First-principles data

CrV₃Se₆ (space group P1̄, triclinic)
functional: DFT-r2SCAN
Pugh's ratio B/G: 1.69
longitudinal sound velocity vL: 4.47 km/s
transverse sound velocity: 2.57 km/s
vm: 2.85 km/s
Debye temperature TD: 311 K
minimum lattice thermal conductivity: 0.72 W/m-K

CdZnS₂ (space group Pmc2₁, orthorhombic), S-on-Cd antisite (S_Cd)
functional: r²SCAN with HSE06 band edges
remark: further charges may be stable
E_ZPL (hole capture, initial charge -2): 1.81 eV
relaxation energy for hole capture in charge state -2: 0.52 eV
average phonon energy for hole capture in charge state -2: 26 meV
ΔEb (classical, nonradiative hole capture, q = -2): 0.78 eV
PL peak position for radiative hole capture by the -2 charge state: 1.28 eV
PL FWHM (300 K, hole capture, initial charge -2): 0.40 eV

RuNb₃C₂N₂ (space group P3m1, trigonal)
functional: HSE12+SOC
computed bandgap: 0.00 eV

Zr₄CuAs (space group P4/mcc, tetragonal)
functional: PET-OMat-S (machine-learned potential)
Voigt–Reuss–Hill shear modulus: 39.22 GPa
Young's modulus (Voigt–Reuss–Hill average): 105.3 GPa
stiffness matrix element C11: 171.7 GPa
stiffness matrix element C12: 85.70 GPa
stiffness matrix element C13: 81.64 GPa
stiffness matrix element C33: 162.1 GPa

C₆H₁₇BClN (space group P2₁, monoclinic)
functional: r²SCAN+rVV10
size of the N NMR quadrupolar coupling CQ: 2.15 MHz
N NQR frequency ν_NQR (highest line): 1.63 MHz
main component Vzz of the EFG tensor at Cl: 18.7 ×10²¹ V/m²
chlorine electric field gradient (EFG) asymmetry parameter: 0.12
size of the Cl NMR quadrupolar coupling CQ: 37.0 MHz
Cl NQR frequency ν_NQR (highest line): 18.6 MHz

CoPdNi₂ (space group R3m, rhombohedral), (0001) plane strained biaxially by +2.4%
functional: EAM (force field)
strain energy: 11.35 meV per atom
average of the two in-plane principal stresses (tension taken as positive): 5.800 GPa

Sr₂PtSn₃ (space group Fmmm, orthorhombic)
functional: DFT-r2SCAN
D(EF) with spin-orbit interaction: 0.40 per eV per atom

Lu₂TiO₅ (space group Pnma, orthorhombic)
functional: DFT-r2SCAN
formation energy from the elements: -3.70 eV/atom

CoNi₂Cu₂ (space group R3̄m, rhombohedral), double counting: fixed, bands: pbesol, kelvin: 600
functional: PBEsol+DMFT at 600 K with a fixed double counting, paramagnetic
energy gap from paramagnetic DMFT: 0.0 eV
DMFT quasiparticle mass enhancement m*/mb: 2.17
Sommerfeld coefficient γ per formula unit from DMFT: 47.3 mJ/(mol K²)
largest long-lived local moment of the paramagnet along a single axis from dynamical mean-field theory: 0.97 μ_B
largest equal-time local moment ⟨m_z²⟩^(1/2) from dynamical mean-field theory (DMFT): 1.66 μ_B

BaCe2MnN4 (space group Cmcm)
functional: DFT-r2SCAN
energy separation to the next valence band of the same spin: 0.00 eV

ZnGa₃ (space group P4/mmm, tetragonal)
functional: DFT-r2SCAN
elastic constant C11: 74.2 GPa
elastic constant C12: 63.4 GPa
elastic constant C13: 56.3 GPa
elastic constant C33: 70.4 GPa
elastic constant C44: 3.8 GPa
elastic constant C66: 13.6 GPa

SrNiPdGa₂ (space group I4̄m2, tetragonal)
functional: DFT-r2SCAN
per-atom electron population of the occupied Ni(3d) states: 8.9
centroid of the occupied Ni 3d PDOS (EF = 0): -1.65 eV
per-atom electron population of the occupied Pd(4d) states: 9.3
centroid of the occupied Pd 4d PDOS (EF = 0): -3.56 eV
per-atom electron population of the occupied Ga(4s) states: 1.4
centroid of the occupied Ga 4s PDOS (EF = 0): -6.47 eV

Ta₂NiSe₆ (space group C2/m, monoclinic)
functional: r²SCAN+rVV10
formation energy from the elements: -0.76 eV/atom

PrCuO₃ (space group R3̄c, rhombohedral)
functional: r²SCAN+U
volume: 11.3 Å3/atom

SrSc₂O₄ (space group Cmcm, orthorhombic), valence-band holes
functional: r²SCAN with spin–orbit coupling
Seebeck coefficient S at T = 300 K and doping concentration 1e+18 cm⁻³: 713 μV K⁻¹
Seebeck coefficient S at T = 300 K and doping concentration 1e+19 cm⁻³: 515 μV K⁻¹
Seebeck coefficient S at T = 300 K and doping concentration 1e+20 cm⁻³: 322 μV K⁻¹
Seebeck coefficient S at T = 300 K and doping concentration 1e+21 cm⁻³: 154 μV K⁻¹

Hf₃Pt₄Bi₂Sb₂ (space group I4̄2m, tetragonal)
functional: DFT-r2SCAN
energy above the hull (EAH): 21 meV per atom
atomization energy per atom: 5.52 eV/atom
calculated density: 12.6 g/cc
ΔEf with SOC: -0.809 eV/atom